triclinic C₇H₅Br₂NO₂ in P1̄ (+2% strain along [010], no Poisson relaxation) was studied in r²SCAN+D3(BJ), where its mean distance to the nearest neighbour equals 1.238 Å, its shortest distance from Br to its first shell of neighbours equals 1.893 Å and its longest distance from Br to its first shell of neighbours equals 1.898 Å. Within PBEsol, the (100) surface of CaCo2Si2 in I4/mmm (11.5 Å film) is found to have a mean distance to the nearest neighbour of 2.374 Å, a distance between the film's outermost nuclei of 9.821 Å and a shortest distance between two atoms of 2.186 Å. rhombohedral BaMgTl₂Cl₆ in R3̄ (in the unit cell of SrMgTl₂Cl₆) was studied in r²SCAN, where its mean distance to the nearest neighbour equals 2.647 Å and its mean distance from the Ba site to its 6 nearest neighbours equals 2.970 Å. trigonal Ca₂MnS₃ in P3̄m1 (in the unit cell of Ca₂MgS₃) was studied in PBEsol, where its mean distance to the nearest neighbour equals 2.713 Å and its mean distance from the Mn site to its 6 nearest neighbours equals 2.629 Å.